Computed values

Ni4Sn3Sb in No. 12
functional: DFT-PBEsol
cell volume V: 535.3 Å³
number of atoms in the cell: 32
volume per atom: 16.73 Å³

Ca2Pd3Ga in R-3m
functional: SevenNet-l3i5 (machine-learned potential)
cell volume V (hexagonal axes, 18 atoms): 349.2 Å³

RuAuAl2 in No. 65
functional: DFT-r2SCAN
cell volume V (Z = 2): 115.1 Å³

Cu31O16 in No. 166
functional: DFT-r2SCAN
cell volume V (hexagonal axes, Z = 3): 1808 Å³
volume per atom: 12.82 Å³